phonons alone in r²SCAN, at 300 K run on Hf2ZrC3 (P-3m1, no. 164) finished: mean free path of electrons at 300 K in r2SCAN = 22.9 nm
phonons alone in r²SCAN, at 300 K run on Ta6GaC4 (Cmcm, no. 63) finished: mean free path of electrons at 300 K in r2SCAN = 3.4 nm
phonons alone in r²SCAN, at 300 K run on Y6PtS5 (C2/m, no. 12) finished: mean free path of electrons at 300 K in r2SCAN = 8.0 nm
phonons alone in r²SCAN, at 300 K run on Sc2TiN2 (P-3m1) finished: mean free path of electrons at 300 K in r2SCAN = 9.5 nm